DFT results

r²SCAN with HSE06 band edges gives an O$_{\mathrm{N}}$ center in CaMg$_{3}$SiN$_{4}$ (space group I4$_{1}$/a, No. 88) (16f site, fractional coordinates 0.09, 0.42, 0.18) a (+1/0) defect level above the top of the valence band of 3.37 eV, a (+1/0) defect level below the bottom of the conduction band of 0.34 eV, a (0/-1) defect level above the top of the valence band of 3.62 eV and a (0/-1) defect level below the bottom of the conduction band of 0.08 eV.